Computed values

We ran BLYP on Ag1 La2 Zn1 in P4/mmm and found that its volume of the conventional unit cell (4 atoms) is 114.5 Å³.
We ran r2SCAN on S2 Se1 Sn5 Te2 in C2/m and found that its volume of the conventional unit cell is 561.1 Å³, its number of atoms in the cell is 20 and its volume per atom is 28.05 Å³.
When Fe1 Ge2 Mn5 in Amm2 is calculated with SevenNet-0 (machine-learned potential), the volume of the conventional unit cell (16 atoms) is 190.4 Å³.
When Ag2 In2 Mg1 Sr1 in P3̄m1 is calculated with TM, the volume of the conventional unit cell is 144.9 Å³ and the number of atoms in the cell is 6.
When Pd4Au5 in C2/m is calculated with PET-MAD-S 1.6 (machine-learned potential), the volume of the conventional unit cell (Z = 2) is 296.3 Å³.
When N4 Ti1 W3 in Imm2 is calculated with r2SCAN, the volume of the conventional unit cell is 159.8 Å³, the number of atoms in the cell is 16 and the volume per atom is 9.989 Å³.
We ran r²SCAN+U on V4O5 in P41 and found that its volume of the conventional unit cell (Z = 4) is 377.6 Å³.
When Hg1 Mg1 S2 in Cm is calculated with HSE06, the volume of the conventional unit cell (16 atoms) is 387.8 Å³.
We ran BEEF-vdW on Cu1 Pt1 Y2 in Amm2 and found that its volume of the conventional unit cell (Z = 2) is 178.7 Å³ and its volume per atom is 22.34 Å³.
When Cu2 Si1 Sr1 Te4 in I222 is calculated with r2SCAN, the volume of the conventional unit cell (Z = 2) is 474.3 Å³.
When Ag2 Cd1 Se4 Sn1 in I4̄2m is calculated with B1WC, the volume of the conventional unit cell is 433.0 Å³ and the number of atoms in the cell is 16.
When ScMg7N2 in P-3m1 is calculated with PBEsol, the volume of the conventional unit cell (Z = 1) is 179.8 Å³.
We ran PBEsol on Mo3GaC2 in P63/mmc and found that its volume of the conventional unit cell (Z = 2) is 145.8 Å³.
We ran r2SCAN on Ba1 F1 Na1 Se1 in P4/nmm and found that its volume of the conventional unit cell (Z = 2) is 193.5 Å³ and its volume per atom is 24.18 Å³.
We ran r2SCAN on Al2 N3 O1 P1 in P2₁/m and found that its volume of the conventional unit cell is 153.3 Å³, its number of formula units Z is 2 and its volume per atom is 10.95 Å³.
When Al1 In2 N1 P2 in Imm2 is calculated with MACE-MPA-0 (machine-learned potential), the volume of the conventional unit cell (Z = 2) is 238.4 Å³.
When B5N2P3 in Imm2 is calculated with GFN1-xTB (tight binding), the volume of the conventional unit cell (Z = 2) is 186.5 Å³.
When Ag2 Mg1 Sn1 Te4 in I4̄2m is calculated with r²SCAN+rVV10, the volume of the conventional unit cell is 529.0 Å³ and the number of formula units Z is 2.
We ran PET-OMat-S (machine-learned potential) on Ca2 Fe1 Nb1 O6 in Pmm2 and found that its volume of the conventional unit cell is 129.6 Å³, its number of formula units Z is 1 and its volume per atom is 12.96 Å³.
When Bi1 Ir1 Ti1 in F4̄3m is calculated with PBEsol, the volume of the conventional unit cell is 242.4 Å³ and the number of formula units Z is 4.
We ran PET-OMat-S (machine-learned potential) on TiSiO₄ (titanium orthosilicate) in I4̄m2 and found that its volume of the conventional unit cell (12 atoms) is 124.2 Å³ and its volume per atom is 10.35 Å³.
When Mn1 Na2 Se3 in C2/m is calculated with r²SCAN+rVV10, the volume of the conventional unit cell (24 atoms) is 517.2 Å³.
When Mg1 Pt4 Y1 in F4̄3m is calculated with r2SCAN, the volume of the conventional unit cell (24 atoms) is 429.4 Å³.
When Ag1 Al2 Cu1 Se4 in I4̄2m is calculated with HSE06, the volume of the conventional unit cell (16 atoms) is 372.4 Å³ and the volume per atom is 23.28 Å³.